{"compound": "Y₂PtGa intermetallic", "space_group": "P4/mmm, No. 123", "method": "r2SCAN", "density of states at the Fermi level [per eV per atom]": 0.42}
{"compound": "SrScSn intermetallic", "space_group": "P4/nmm, No. 129", "method": "r2SCAN", "density of states at the Fermi level [per eV per atom]": 0.15}